Computed values

We ran r²SCAN on an isolated Fe impurity in Pd$_3$B (Pnma) (remark: it replaces Pd; with a chemical potential of -0.23 eV for the replaced atom) and found that its solution energy relative to the elemental solute is 0.35 eV.

When an isolated Si impurity in MgZr$_5$N$_6$ (C2/m) is calculated with r²SCAN (remark: it replaces Zr; with a chemical potential of -2.88 eV for the replaced atom), the solution energy relative to the elemental solute is 2.11 eV.

We ran r²SCAN on an isolated In impurity in tetragonal iron hemiboride (remark: it replaces Fe; with a chemical potential of -0.19 eV for the replaced atom) and found that its solution energy relative to the elemental solute is 2.49 eV.

When a dilute Mn solute in La3HfBi5 (P63/mcm) is calculated with r2SCAN+rVV10 (remark: it replaces Hf; with a chemical potential of -0.98 eV for the replaced atom), the solution energy relative to the elemental solute is 0.25 eV.

We ran r²SCAN on an isolated Sc impurity in elemental manganese (Mn) (P4$_1$32) (remark: it replaces Mn) and found that its solution energy relative to the elemental solute is 0.14 eV and its misfit volume ΔV is 8.5 Å³ per solute atom.

We ran r²SCAN on an isolated As impurity in YbPdIn$_2$ (Cmcm) (remark: it replaces In; with a chemical potential of -0.42 eV for the replaced atom) and found that its solution energy relative to the elemental solute is -0.39 eV.

We ran r²SCAN on an isolated Pt impurity in titanium aluminium carbide 312 MAX phase (remark: it replaces Al; with a chemical potential of -0.78 eV for the replaced atom) and found that its solution energy relative to the elemental solute is -1.09 eV.

We ran r²SCAN on an isolated Al impurity in hcp elemental erbium (remark: it replaces Er) and found that its solution energy relative to the elemental solute is -0.19 eV, its dissolution energy at saturation is 0.82 eV and its misfit volume ΔV is -20.9 Å³ per solute atom.

When an isolated Ca impurity in L12 Cu$_3$Ag (Pm$\bar{3}$m) is calculated with r²SCAN (remark: it replaces Cu; with a chemical potential of 0.0 eV for the replaced atom), the solution energy relative to the elemental solute is 0.54 eV.

When an isolated Al solute atom in stannite-type Cu2HgSnTe4 is calculated with r2SCAN+rVV10 (remark: it replaces Sn; with a chemical potential of -0.5 eV for the replaced atom), the solution energy relative to the elemental solute is -1.30 eV.

When an isolated Si impurity in CaPd$_2$P$_2$ (I4/mmm) is calculated with r²SCAN (remark: it replaces P; with a chemical potential of -0.46 eV for the replaced atom), the solution energy relative to the elemental solute is -0.39 eV.

We ran r²SCAN on an isolated Cr impurity in Y$_5$Pd$_2$In$_4$ (Pbam) (remark: it replaces In; with a chemical potential of -1.03 eV for the replaced atom) and found that its solution energy relative to the elemental solute is 0.64 eV.

When a dilute Mn solute in Ti3Rh2In3 (P-62m) is calculated with r²SCAN (remark: it replaces In; with a chemical potential of -0.27 eV for the replaced atom), the solution energy relative to the elemental solute is 0.27 eV.